| formula | symmetry | method | permittivity at 633 nm (ε1) | permittivity at 633 nm (ε2) |
|---|---|---|---|---|
| tetragonal Sc₄RhIr₃ | I4/mmm, tetragonal | r2SCAN | -9.0 | 11 |
| tetragonal Ca₂NiPd₃As₄ | P4̄m2, tetragonal | r2SCAN | -7.1 | 8.5 |